DFT results

Q: What does r2SCAN+rVV10 give for C6H10Cu4I4N8S2 (P-1, no. 2)?
A: The E_vac − E_CBM (monolayer) is 2.72 eV, the layer thickness d (between outermost atomic centres) is 6.67 Å, the bulk interlayer spacing is 6.99 Å and the minimum interatomic separation between neighbouring layers is 2.50 Å.

Q: What does r2SCAN+rVV10 give for ThS2Cl2 (C2/m)?
A: The E_vac − E_CBM (monolayer) is 3.77 eV, the layer thickness d (between outermost atomic centres) is 4.15 Å, the bulk interlayer spacing is 6.21 Å and the minimum interatomic separation between neighbouring layers is 3.42 Å.

Task: estimate the r2SCAN+rVV10 result for boron monosulfide (P-3m1, no. 164).
Answer: E_vac − E_CBM (monolayer) 2.88 eV, layer thickness d (between outermost atomic centres) 3.37 Å, layer strain upon isolation from the bulk 0.0 %, bulk interlayer spacing 6.91 Å and minimum interatomic separation between neighbouring layers 3.95 Å

Q: What does r2SCAN+rVV10 give for platinum disulfide (Pbca, no. 61)?
A: The E_vac − E_CBM (monolayer) is 3.68 eV, the layer thickness d (between outermost atomic centres) is 1.30 Å, the bulk interlayer spacing is 3.99 Å and the minimum interatomic separation between neighbouring layers is 3.47 Å.

Q: What does r2SCAN+rVV10 give for ZrTeSe (C2/m, no. 12)?
A: The E_vac − E_CBM (monolayer) is 5.03 eV, the layer thickness d (between outermost atomic centres) is 3.61 Å, the layer strain upon isolation from the bulk is 0.2 %, the bulk interlayer spacing is 6.54 Å and the minimum interatomic separation between neighbouring layers is 3.86 Å.